Simulation summary

compound  space group  system  theory  remark  result
GeSiS4  I-4  Al on Ge's site, in the growth that favours it most  r2SCAN with HSE06 band edges  further charges may be stable  formation energy with Fermi level at valence band top (charge +3) 0.92 eV; formation energy with Fermi level at valence band top (charge +2) 1.08 eV; formation energy with Fermi level at valence band top (charge +1) 1.22 eV; formation energy with Fermi level at valence band top (charge 0) 1.17 eV; formation energy with Fermi level at valence band top (charge -1) 2.02 eV
orthorhombic ZnEuCsSe3  Cmcm  -  r2SCAN+rVV10  -  volume 30.8 Å³ per atom